Calculated properties

formula; symmetry; case; functional; remark; result
Pd2Sn; P63/mmc, hexagonal; -; r2SCAN; -; density of states at the Fermi energy 0.42 per eV per atom
C13H10Ag3As2NO5; P-1; -; r²SCAN+rVV10; -; "electric field gradient Vzz at N -5.39 ×10²¹ V/m²; N quadrupolar asymmetry parameter ηQ 0.08; magnitude of the N quadrupole coupling constant 2.66 MHz; highest NQR transition frequency for N 2.05 MHz"
CaMg2Pt2; P4/mbm; -; r2SCAN; -; "bare Drude plasma energy 5.15 eV; smallest principal Drude plasma energy ħω_p 4.00 eV; lowest plasmon frequency 9.24 eV; plasmonic figure of merit −ε′/ε″ at 633 nm 0.55; solar absorptivity of the opaque material 37 %; visible transmittance T_vis at a film thickness of 10 nm 35 %"
Hf3Ni2Si3; Cmcm, orthorhombic; -; r2SCAN; -; "average Hf vibrational frequency ωav 126 cm-1; average Ni vibrational frequency ωav 193 cm-1; average Si vibrational frequency ωav 341 cm-1"
diindium pentatelluride; Cc, monoclinic; -; HSE06+D3; -; net magnetic moment μ 0.00 μB/atom
Na2PuSe2S; C2/m, monoclinic; -; r2SCAN; -; "valence band effective density of states Nv at 300 K 4.2e+19 per cm³; energy separation to the next valence band of the same spin 0.03 eV; magnitude of the VBM offset between spin channels 0.51 eV"
Ti2GaSi3; Pmma; -; r2SCAN; -; net magnetic moment μ 0.00 μB/atom
SrIn5; Cmmm, orthorhombic; -; r2SCAN; -; "unit-cell parameter a 4.723 Å; b lattice parameter 13.78 Å; lattice parameter c 5.104 Å; mass per unit volume 6.616 g/cm3; average nearest-neighbor distance 3.206 Å; shortest nearest-neighbor distance 3.049 Å"
CsLa(SeO3)2; C2/c, monoclinic; -; r²SCAN shifted to the HSE06 gap; -; "direct optical absorption onset E_onset at 1 μm⁻¹ 5.60 eV; computed absorption edge offset above Eg 0.11 eV; direct optical absorption onset E_onset at 10 μm⁻¹ 5.67 eV; α_dir(589 nm) 0.00 per μm; limiting efficiency of a 0.5-micrometre-thick solar cell based on the direct absorption spectrum 0.0 %"
Sc2Co3Zn; P63/mmc, hexagonal; -; r²SCAN with spin–orbit coupling; -; "orbital magnetic moment of scandium with spins along c -0.004 μ_B; orbital magnetic moment of cobalt with spins along c 0.066 μ_B; orbital moment μL of Co for spins parallel to the a axis 0.065 μ_B"
NbPd6Ag5; Cmmm; -; r2SCAN; -; "Fermi-level DOS projected onto Nb 4d orbitals (per eV per Nb atom) 0.94; Fermi-level DOS projected onto Pd 4d orbitals (per eV per Pd atom) 0.19; Fermi-level DOS projected onto Ag 4d orbitals (per eV per Ag atom) 0.049"
YMg2Pd4Zn; R-3m, rhombohedral; -; r2SCAN; -; E_form -0.69 eV/atom
MgAgCl3; R-3, rhombohedral; -; r2SCAN; -; "lowest Γ-point phonon frequency excluding acoustic modes (imaginary reported as negative) 39.18 cm-1; orientationally averaged electronic relative permittivity εr,∞ 3.262; zero-frequency electronic refractive index (directional average) 1.806; refractive index difference ne − no -0.007"
ScNiRhPd; Pmmm, orthorhombic; -; r2SCAN; -; "magnitude of the Pd quadrupole coupling constant 120 MHz; highest NQR transition frequency for Pd 34.5 MHz"
ScZrCu2; Pm, monoclinic; -; r2SCAN; -; elastic constant C46 -1.0 GPa
melt-quenched amorphous (SiO2)0.734(Li2O)0.139(B2O3)0.127; -; -; r²SCAN with HSE06's shift; a learned potential made the glass; "computed optical gap E_opt from Tauc extrapolation 7.236 eV; index of refraction at 633 nm 1.491"
La3Ru2B2N3; I4/mmm, tetragonal; -; r2SCAN; -; "G-modulus 66.0 GPa; E 175 GPa; Poisson ratio (ν) 0.33; mass per unit volume 7.60 g/cm3; hydrostatic bulk modulus 167 GPa; universal anisotropy index A^U 0.29"
MgZn3Se2STe; Cm, monoclinic; -; r2SCAN; -; computed minimum direct band gap 1.756 eV
FrYHgSe3; Cmcm, orthorhombic; -; r²SCAN+rVV10; -; "convex hull distance ΔE_hull 0.0 meV atom⁻¹; mass per unit volume 6.57 g/cm3; spin-orbit-corrected formation energy per atom -1.453 eV/atom"
Ba3In on a-HfO2; -; -; r²SCAN with HSE06 band edges; "a learned potential made the glass; doubtful"; φBp 4.714 eV
Hf2Pd2AlSb; I-42d, tetragonal; Sb 3d core level, reference: antimony, in space group 166; r2SCAN; -; "VBM-referenced binding energy (BE) 527.96 eV; BE shift -0.24 eV; core-level binding energy shift due to initial-state effects -0.62 eV; screening contribution to the core-level shift 0.38 eV"
Ca2ScMgO; P4/mmm; -; r2SCAN; -; density of states at the Fermi energy 0.45 per eV per atom
Zn4SSe2Te; R3m, rhombohedral; -; PET-OMat-S (machine-learned potential); -; cell volume per atom 24.2 Å³ per atom
La2RhGe3; P6/mmm, hexagonal; -; r2SCAN; -; "per-atom electron population of the occupied La(5d) states 2.0; band center ε_5d − EF of occupied La states -2.39 eV; per-atom electron population of the occupied La(4f) states 0.2; band center ε_4f − EF of occupied La states -1.62 eV; per-atom electron population of the occupied Rh(4d) states 8.4; band center ε_4d − EF of occupied Rh states -2.32 eV"